Simulation summary

## Al2SeS (No. 187)
DFT-LDA results
cell volume V (8 atoms): 179.1 Å³

## Ru2GeSi (No. 225)
SCAN+rVV10 results
cell volume V (16 atoms): 204.2 Å³

## simple cubic Bi (Pm-3m)
GGA-PBE results
cell volume V (1 atom): 35.00 Å³
volume per atom: 35.00 Å³

## MgRhCuZn (No. 47)
HSE results
cell volume V: 55.73 Å³
number of atoms in the cell: 4
volume per atom: 13.93 Å³

## PbSn (No. 216)
MS2 results
cell volume V: 302.4 Å³
number of atoms in the cell: 8

## C6H6F8O6 (C2/c)
rVV10 results
cell volume V: 1063 Å³
number of atoms in the cell: 104
volume per atom: 10.22 Å³

## InBNAs (No. 160)
GGA-PBEsol results
cell volume V (hexagonal axes): 159.2 Å³
number of atoms in the cell: 12
volume per atom: 13.27 Å³

## KCd2F5 (No. 71)
HSE results
cell volume V (16 atoms): 240.0 Å³